Calculated properties

According to LAK, TaCrN2 (tantalum chromium nitride) in P-6 (remark: another spin order may be lower) has a total spin moment per formula unit of 1.51 μB.
According to r2SCAN, Zn3BeSe4 in P-43m has a total spin moment per formula unit of 0.00 μB.
According to BEEF-vdW, intermetallic TiFe2In in P4/mmm has a total spin moment per formula unit of 1.13 μB.
According to r2SCAN, PbCu2SiS4 in Cc has a total spin moment per formula unit of 0.00 μB.